Simulation summary

Compound, Space group, Theory, Result
Ra3OsO7, "P4/mbm, #127", r²SCAN, calculated density 8.72 g cm⁻³; E_hull (compound itself excluded from the hull) 9 meV/atom; atomization energy per atom 5.09 eV atom⁻¹
PbSc3N2, P63/mmc, GGA-PBEsol, calculated density 6.83 g cm⁻³; E_hull (compound itself excluded from the hull) -17 meV/atom; DOS at the Fermi level 0.23 per eV per atom